Simulation summary

At the r²SCAN level, the (010) surface of Cu2CdSnSeS3 (Cm) (ending in CuS over CdSnSeS, from the bulk band edges) shows a surface EA of 5.35 eV.